Simulation summary

YReNi4 (F-43m, cubic) was studied in PBEsol+DMFT, where its γel equals 43.968 mJ/(mol K²).